Task: estimate the r²SCAN+rVV10 result for C20H10F10 (space group P-1).
Answer: electron mass (along b) 2.0 m_e and electron mass (at 21° from [101]) 38 m_e

Q: What does r²SCAN+rVV10 give for InSb₂S₄Cl (space group C2/m)?
A: The electron mass (along b) is 0.19 m_e, the electron mass (at 4° from a) is 0.96 m_e and the electron mass (at 4° from the normal to the ab plane) is 2.2 m_e.

Q: What does r²SCAN+rVV10 give for Gd₂GeCl₂ (space group P-3m1)?
A: The electron mass (in the ab plane) is 0.29 m_e and the electron mass (along c) is 1.0 m_e.

Q: What does r²SCAN+rVV10 give for C10H12BN3O2 (space group Pc)?
A: The electron mass (at 2° from the normal to the bc plane) is 1.7 m_e, the electron mass (at 2° from c) is 6.0 m_e and the electron mass (along b) is 23 m_e.